r²SCAN+rVV10 and r²SCAN run on cubic In3AlAs4 in P-43m (remark: signs depend on the cell's orientation) finished: piezoelectric coefficient d14 = -1.1 pC/N